PET-MAD-S 1.6 (machine-learned potential) run on AuCu2In (space group P-3m1) finished: volume = 16.1 Å³/atom
PET-MAD run on LiGaO2 (space group Pna21), temperature: 1600 finished: mean linear thermal expansion from 300 K to 1600 K in dynamics under a universal potential = 16.8 10⁻⁶/K, largest less least expansion among the cell's axes, from 300 K to 1600 K, in dynamics under a universal potential = 12.3 10⁻⁶/K
PBEsol run on CaC2-I (space group I4/mmm) finished: lowest optical phonon at the zone centre (negative if imaginary) = 234.1 cm⁻¹
r²SCAN+D4 run on ScSiTe3 (space group R-3) finished: net magnetic moment = 0.00 μB/atom
PBEsol run on Pd2CuH2 (space group I4/mmm) finished: net magnetic moment = 0.00 μB/atom
r2SCAN run on LiZnGa (space group P-3m1) finished: formation energy = -0.20 eV/atom
r2SCAN run on BaMgBi2 (space group Imm2) finished: formation energy = -0.81 eV/atom
r²SCAN+rVV10 run on double perovskite Cs2BiCuCl6 finished: net magnetic moment = 0.00 μB/atom
r2SCAN run on Nb3Fe3C (space group Fd-3m) finished: largest atomic moment = 2.67 μB, magnetisation = 0.75 T, size of the spin polarisation at Fermi level = 41 %, lead of parallel spins over the best other order = 161 meV per magnetic atom
RPBE run on Ga5Al3As8 (space group P3m1) finished: calculated widest gap near the Fermi level = 1.070 eV, calculated gap between filled and empty levels = 1.070 eV
r2SCAN run on GeOsS (space group Pmn21) finished: static dielectric constant = 26.8
r2SCAN run on Li5Zn2 (space group R-3m), on the lattice of Li5Sn2 finished: density of states within about 0.2 eV of the Fermi level = 0.438 states/eV per atom
GFN1-xTB (tight binding) run on gallium mononitride, +1% uniaxial strain along [11-20] finished: lowest optical phonon at the zone centre (negative if imaginary) = 96.80 cm⁻¹
PBEsol run on AlB2-type titanium diboride (space group P6/mmm) (remark: without LO-TO splitting) finished: highest zone-center phonon frequency = 901 cm-1
PBEsol run on InGa3AlAs5 (space group Imm2) finished: calculated band gap = 0.37 eV
r2SCAN run on Ta2AuC (space group P6_3/mmc) finished: density = 16.10 g/cm³, energy above competing phases = 33 meV/atom, cohesive energy = 7.23 eV/atom, states at Fermi level = 0.48 per eV per atom
r2SCAN run on sodium antimony hexafluoride (space group R-3) finished: bulk modulus = 9 GPa
r²SCAN+rVV10 run on Ba2Sr4N3H3 (space group Cm) finished: density = 4.48 g/cm³, energy above competing phases = 12 meV/atom, cohesive energy = 3.57 eV/atom
r²SCAN+U run on Mn4AsCl5 (space group P31m) finished: formation energy = -1.20 eV/atom
phonons alone in PBEsol, at 300 K run on Sc2Ir3AuZn2 (space group P4/mmm) finished: mean free path of electrons at 300 K = 25.6 nm
HSE06 run on CsPdCl3 (space group Pm-3m) finished: calculated least direct gap = 2.16 eV
r²SCAN+D4 run on BrCl (space group P4122) finished: formation energy = -0.10 eV/atom
r²SCAN+rVV10 run on Ti2O3(OH)2·2H2O (space group C2/m) finished: volume = 8.4 Å³/atom
PBEsol run on ZrTiN2 (11-20) (space group R-3m), 4.7 Å film finished: mean distance to the nearest neighbour = 2.100 Å, distance between the film's outermost nuclei = 3.018 Å, shortest distance between two atoms = 2.020 Å